Calculated properties

Formula, Symmetry, Method, Remark, Result
Al3CuNiCo, "P4mm, tetragonal", HSE06, another spin order may be lower, total spin moment per formula unit 0.90 μB
Cu2PuLa2, "P4/mbm, tetragonal", PBE, -, total spin moment per formula unit 0.00 μB
Ni9FeHf2, "P4/mmm, tetragonal", LDA, -, net magnetic moment 4.80 μB/formula unit
FeCo4Ni, P3m1, PBEsol, another spin order may be lower, total spin moment 9.28 μB/formula unit
Sc2BaTe4, "P2/m, monoclinic", r²SCAN, -, total magnetic moment 0.00 μB per formula unit
V2P3O10, "P21/m, monoclinic", r²SCAN+U, -, total spin moment 0.00 μB per formula unit
Li8As2Te, "Immm, orthorhombic", r²SCAN, -, total magnetic moment 0.00 μB per formula unit
ZnBa2Br4F2, "P-4m2, tetragonal", r²SCAN, -, magnetic moment 0.00 μB per formula unit
Cr2Rb2GeSe6, "C2/m, monoclinic", r²SCAN+rVV10, -, magnetic moment 0.00 μB/formula unit
YbSbO4, "Cmmm, orthorhombic", HSE06, -, net moment 1.00 μB/formula unit
EuAg16Hg7Ge8Te16Se16, P2, r²SCAN+rVV10, the magnetic order is undecided, magnetic moment 6.93 μB/formula unit
Y3Be2P4N11, P4bm, PBE0, -, total magnetic moment 0.00 μB per formula unit
TlAgBaC3S2, "P-3m1, trigonal", r²SCAN+rVV10, -, magnetic moment per formula unit 0.00 μB
GaCsS2-mC16, "C2/c, monoclinic", r²SCAN, -, magnetic moment 0.00 μB per formula unit
Zn3Cu5S6, "Cm, monoclinic", r²SCAN, -, total magnetic moment 0.00 μB per formula unit
LaFeCo2, R-3m, PBEsol, other calculations of this phase find no net moment, magnetic moment 3.00 μB per formula unit